Within r²SCAN, a (11-1)-oriented Cu<sub>5</sub>Sn surface (space group C2/m) is found to have a surface energy of 1.2 J/m2.
a (11-2)-oriented C<sub>7</sub>H<sub>7</sub>LaN<sub>2</sub>O<sub>8</sub> surface (space group P-1) (outermost layer H (out of H<sub>2</sub>O<sub>2</sub>), subsurface HO (out of H<sub>2</sub>O), H (out of H<sub>2</sub>O), H, HO<sub>2</sub> (out of H<sub>2</sub>O<sub>2</sub>) and H) was studied in r²SCAN+rVV10, where its surface energy equals 0.3 J/m2.